DFT results

We ran Boltzmann equation in r2SCAN on tetragonal ZnGa$_{2}$GeP$_{4}$ [I$\bar{4}$2m] (temperature: 300) and found that its average lattice thermal conductivity at room temperature (r2SCAN) is 56.2 W/mK, its lattice thermal conductivity along the least conductive direction at room temperature (BTE, r2SCAN) is 55.73 W/mK, its highest-to-lowest directional ratio of lattice thermal conductivity κ$_{l}$ at room temperature obtained by solving the BTE with r2SCAN force constants is 1.02, its mean ratio of phonon line width to phonon frequency at room temperature (DFT-BTE, r2SCAN) is 0.63 % and its ratio of coherence conductivity κ$_{c}$ to total lattice thermal conductivity κ$_{L}$ at room temperature (BTE with the r2SCAN functional) is 0.32 %.
When Cs3RbPb2Si2 [P-42c] (temperature: 300) is calculated with Boltzmann equation in r2SCAN, the average lattice thermal conductivity at room temperature (r2SCAN) is 0.14 W/mK, the lattice thermal conductivity along the least conductive direction at room temperature (BTE, r2SCAN) is 0.13 W/mK, the highest-to-lowest directional ratio of lattice thermal conductivity κ$_{l}$ at room temperature obtained by solving the BTE with r2SCAN force constants is 1.10, the mean ratio of phonon line width to phonon frequency at room temperature (DFT-BTE, r2SCAN) is 7.21 % and the ratio of coherence conductivity κ$_{c}$ to total lattice thermal conductivity κ$_{L}$ at room temperature (BTE with the r2SCAN functional) is 68.11 %.
We ran Boltzmann equation in r2SCAN on YAg2Zn2GaTe2O12 [I41/acd] (temperature: 300) and found that its average lattice thermal conductivity at room temperature (r2SCAN) is 2.1 W/mK, its lattice thermal conductivity along the least conductive direction at room temperature (BTE, r2SCAN) is 1.79 W/mK, its highest-to-lowest directional ratio of lattice thermal conductivity κ$_{l}$ at room temperature obtained by solving the BTE with r2SCAN force constants is 1.25, its mean relative phonon linewidth at room temperature (r2SCAN) is 2.9 % and its ratio of coherence conductivity κ$_{c}$ to total lattice thermal conductivity κ$_{L}$ at room temperature (BTE with the r2SCAN functional) is 26.28 %.
We ran Boltzmann equation in r2SCAN on tetragonal RbNbO$_{3}$ [P4mm] (temperature: 300) and found that its average lattice thermal conductivity at room temperature (r2SCAN) is 4.9 W/mK, its lattice thermal conductivity along the least conductive direction at room temperature (BTE, r2SCAN) is 2.72 W/mK, its highest-to-lowest directional ratio of lattice thermal conductivity κ$_{l}$ at room temperature obtained by solving the BTE with r2SCAN force constants is 2.21, its mean ratio of phonon line width to phonon frequency at room temperature (DFT-BTE, r2SCAN) is 3.35 % and its ratio of coherence conductivity κ$_{c}$ to total lattice thermal conductivity κ$_{L}$ at room temperature (BTE with the r2SCAN functional) is 6.14 %.